Simulation summary

| crystal | symmetry | system | theory | result |
|---|---|---|---|---|
| HgIn4P4S | R3m | P on S's site | HSE | transition level ε(+/−) measured from the VBM 0.26 eV; transition level ε(+/−) measured down from the CBM 0.91 eV |
| C$_{12}$H$_{8}$CdN$_{2}$O$_{3}$S$_{2}$ | No. 2 | - | r2SCAN+rVV10 | electric field gradient (EFG) V$_{zz}$ at cadmium nuclei 10.5 ×10²¹ V/m²; asymmetry parameter of the electric field gradient at Cd 0.86 |
| Ta$_{3}$O$_{6}$N | No. 8 | holes | r2SCAN+SOC | thermopower at 900 K for a doping level of 1e+18 cm⁻³ 740 uV/K; thermopower at 900 K for a doping level of 1e+19 cm⁻³ 542 uV/K; thermopower at 900 K for a doping level of 1e+20 cm⁻³ 343 uV/K; thermopower at 900 K for a doping level of 1e+21 cm⁻³ 143 uV/K |
| Al$_{2}$Se$_{3}$S$_{2}$ | No. 8 | -1% uniaxial deformation along [010] | GGA-PBEsol | orientationally averaged effective hole mass (harmonic average) 2.404 m0; energy relative to the unstrained structure 0.788 meV/atom; stress along the uniaxial loading direction (positive for tension) -1.030 GPa |